First-principles data

Calculations on tetragonal ZrCuGeAs (P4/nmm, tetragonal) with DFT-r2SCAN yield a volume of the unit cell of 133.2 Å³, a number of formula units Z of 2 and a volume per atom of 16.65 Å³.

Calculations on rhombohedral Hf$_3$Zr$_2$O$_{10}$ (R$\bar{3}$m, rhombohedral) with DFT-PBEsol yield a volume of the unit cell (hexagonal axes) of 479.2 Å³ and a number of formula units Z of 3.